Simulation summary

Compound; Space group; Case; Functional; Remark; Result; expt.
Bi2CuNaO2Se2; P-4m2; -; GGA-PBEsol; -; volume per atom 18.1 Å3/atom; -
V2Mn2SrO8; I41cd; -; HSE; -; calculated band gap 3.42 eV; -
MnTe2; Pnnm; -; r²SCAN; -; ΔHf -0.38 eV atom⁻¹; MnTe2 (Pa-3): formation enthalpy -30 kcal/mol (298 K)
CoCa6N5; P63/mcm; T = 300 K; r²SCAN; -; "κ_lat 4.9 W/mK; κL (isotopically pure) 4.9 W/mK; κL at 100 nm grain size 3.8 W/mK; lattice thermal diffusivity (D_lat) 2.4 mm²/s; volumetric specific heat at constant volume 2.05 MJ/(m³ K); heat-capacity-weighted mean anharmonic linewidth relative to frequency (%) 2.3"; -
Th2O(PO4)2; Cmce; S on O's site, site 8f at 0 0.05 0.62, in the growth that favours it most; r²SCAN with HSE06 band edges; further charges may be stable; defect formation energy E^f for a mid-gap Fermi level 0.86 eV; -
InRu5Zr2Si2; P4/mbm; -; r²SCAN; -; "In quadrupolar coupling constant CQ (absolute value) 101 MHz; frequency of the uppermost In NQR line 16.9 MHz; electric field gradient Vzz at Si 1.20 ×10²¹ V/m²; electric field gradient asymmetry η at the silicon nucleus 0.51"; -
Pt3V2; Immm; +1.5% isotropic strain within the (100) plane; AM05; -; calculated band gap 0.00 eV; -
ThNF (thorium nitride fluoride); R-3m; Y substituting for Th, defect formation energy minimized over growth conditions; r²SCAN with HSE06 band edges; -; defect formation energy E^f for a mid-gap Fermi level 0.42 eV; -
AlCsS2; C2/c; +2.4% axial strain along [010] at fixed cross-section; GGA-PBEsol; -; static εr 8.4; -
BeCdS2; Pna21; N substituting for S, position 4a, x/a = 0.05, y/b = 0.6, z/c = 0.66; r²SCAN with HSE06 band edges; -; "number of unpaired electrons in the +1 charge state 0.00; number of unpaired electrons in the 0 charge state 1; number of unpaired electrons in the -1 charge state 0.00"; -
BaCaSn2O6; Pmc21; -; r²SCAN; -; "electric field gradient Vzz at Ba -7.93 ×10²¹ V/m²; electric field gradient asymmetry η at the barium nucleus 0.96; Ba quadrupolar coupling constant CQ (absolute value) 45.3 MHz; frequency of the uppermost Ba NQR line 25.9 MHz; electric field gradient Vzz at Ca -1.88 ×10²¹ V/m²; electric field gradient asymmetry η at the calcium nucleus 0.01"; -
film of BP (110) (F-43m) on MgWO4 (010) (P2/c); -; -; r²SCAN+rVV10; -; "ideal work of separation 0.31 J/m2; shortest distance across the interface 1.48 Å; interfacial dipole energy 1.31 eV"; -